Calculated properties

Crystal, Space group, Method, Remark, Result
MnZnSe2, P-3m1, DFT-LDA, another spin order may be lower, total magnetization 4.86 μB per formula unit
AlCoV₂, I4/mmm, r²SCAN, -, total magnetic moment 0.78 μB per formula unit
N₅Ta₄, I4/m, r²SCAN, -, net magnetic moment 0.00 μB/formula unit
BH₄K₄Rb, Pmmn, GGA-PBEsol, -, magnetic moment 0.00 μB per formula unit